Simulation summary

crystal; symmetry; system; theory; result
AsBePSn; I2₁2₁2₁; at 300 K; r2SCAN; "κL ∥ a (within one 100 nm grain) 7.4 W/m-K; lattice thermal conductivity along the b axis within a single 100 nm grain 8.1 W/m-K; lattice thermal conductivity along the c axis within a single 100 nm grain 6.2 W/m-K"
Gd-Pd compound GdPd₃; Pm3̄m; (111)-oriented surface; RPA, on RPBE's structures; hydrogen adsorption energy in the random phase approximation -0.77 eV
Ca3Au4In7; C2/m; -; r2SCAN; heat of formation -0.6 eV/atom
thallium cadmium nickel fluoride Tl₃Cd₂NiF₉; P3̄m1; -; r2SCAN+U; total magnetic moment per atom 0.0 μ_B/atom
Mo-Ga compound MoGa₅; C2/c; gallium-site zinc (10-fold site), 1 in 30; optPBE-vdW; D(E) averaged from about 0.4 eV below to about 0.4 eV above EF 0.263 states/eV per atom
Mg-Rh-Ir-Zn compound MgRhIrZn; F4̄3m; -; r2SCAN; "n(Rh 4d) per atom summed over filled states 8.7; occupied Rh 4d band center relative to the Fermi level -1.86 eV; n(Ir 5d) per atom summed over filled states 8.5; occupied Ir 5d band center relative to the Fermi level -1.96 eV; n(Zn 3d) per atom summed over filled states 10; occupied Zn 3d band center relative to the Fermi level -6.57 eV"
SSn₃Te₄Y₈; R3̄m; -; r2SCAN+rVV10; "unscreened free-electron (Drude) plasma energy 3.25 eV; smallest principal Drude plasma energy ħω_p 3.18 eV; lowest plasmon energy 15.18 eV; total solar absorptance of an opaque surface 62 %; VLT (10 nm film) 41 %; width of the photon-energy range with hyperbolic dispersion 0.00 eV"
ordered inverse spinel Ga₂MgO₄; P4₁22; -; r2SCAN; "position of the strongest Raman peak 562 1/cm; percent of the area under the Raman spectrum due to the strongest band 20; Raman efficiency dS/dΩ of the most intense line 14 ×10⁻⁹ per cm per sr; Raman efficiency (total) 73 ×10⁻⁹ per cm per sr; orientationally averaged clamped-ion permittivity 3.56"
gallium tin selenide GaSnSe₃; Cmc2₁; -; r2SCAN+rVV10; "reflection dip wavelength λ_dip 520 nm; R at the reflectance dip 29 %"
Cs₂NaNiPd₂RhTe₆; C2/m; temperature: 300, bands: hse06, carriers: holes, doping: 19; phonons at Γ and the response to a field (r2SCAN+rVV10); "relative permittivity εr (static, AMSET input) 14.2; polar phonon effective energy ħω_eff 12 meV"
LiNaO₄Te; I4̄; -; HSE06; cell volume per atom 17 Å³ per atom
InAlSeS2; Cmc21; at 600 K; r2SCAN+rVV10; "phonon thermal conductivity 2.2 W/m-K; isotopically pure κph 2.2 W/m-K; lattice thermal conductivity κL for 100 nm grains 1.6 W/m-K; lattice component of thermal diffusivity 1.3 mm²/s; isochoric heat capacity per unit volume 1.72 MJ/(m³ K); specific-heat-weighted anharmonic phonon linewidth in percent of frequency 4.1"
Sc-Rh-Ga compound ScRhGa₅; P4/mmm; -; r2SCAN; "interband contribution to ε2 at 0.5 eV 39; interband contribution to ε2 at 0.75 eV 31; interband contribution to ε2 at 1 eV 31; interband contribution to ε2 at 1.25 eV 24; interband contribution to ε2 at 1.5 eV 21; interband contribution to ε2 at 2 eV 24"
As₂Ba₃O₈; R3̄m; -; HSE06; calculated electronic band gap 6.3 eV
FeCoNiAl; F-43m; -; r2SCAN; total magnetic moment per atom 1.3 μ_B/atom
LiCaVO4; Cmcm; -; r2SCAN; "electron effective mass mn* (density of states) 3.5 m₀; Nc at room temperature 1.6e+20 cm⁻³; spacing of the two lowest CBs 0.00 eV; hole eff. mass 3.2 m₀; hole density-of-states effective mass 7.3 m₀; effective density of states for holes at room temperature 5e+20 cm⁻³"